Pr2O2Te (I4/mmm), conduction-band electrons; r2SCAN + SOC; Seebeck coefficient at 900 K and a carrier concentration of 1e+18 cm⁻³: -796 μV K⁻¹; Seebeck coefficient at 900 K and a carrier concentration of 1e+19 cm⁻³: -598 μV K⁻¹; Seebeck coefficient at 900 K and a carrier concentration of 1e+20 cm⁻³: -399 μV K⁻¹; Seebeck coefficient at 900 K and a carrier concentration of 1e+21 cm⁻³: -194 μV K⁻¹